Calculated properties

| compound | symmetry | method | unit-cell volume [Å³] | number of atoms in the cell | volume per atom [Å³] |
|---|---|---|---|---|---|
| magnesium fluosilicate | #225 | SCAN+rVV10 | 383.8 | 32 | 11.99 |